Simulation summary

| crystal | space group | system | theory | remark | theoretical highest occupied to lowest unoccupied eigenvalue gap [eV] |
|---|---|---|---|---|---|
| Cd2Mn3Te5 | Cm, monoclinic | Cr-on-Mn substitution (site 3 of 3), 1 out of 9 | PBEsol | not the ground state | 0.000 |
| Be3ZnO3Se | Pm, monoclinic | In-on-Zn substitution, 1 out of 4 | PBE | - | 0.000 |
| B2 TiZn | Pm-3m, cubic | Hf-on-Ti substitution, 1 out of 16 | WC | - | 0.000 |
| Ge3Si | R-3m, rhombohedral | neutral Li interstitial, simulation box of 32 atoms | PBE | - | 0.000 |
| InGa2AsSb2 | P3m1, trigonal | - | PBEsol | - | 0.000 |
| spinel Lu2CdSe4 | - | neutral missing Lu atom, simulation box of 28 atoms | PBEsol | - | 0.000 |
| Cd2Hg3Se2Te3 | Cm | - | LDA | - | 0.000 |
| zinc-blende mercury selenide | - | Al-on-Hg substitution, dopant: Al, 12.5% | PBE | - | 0.000 |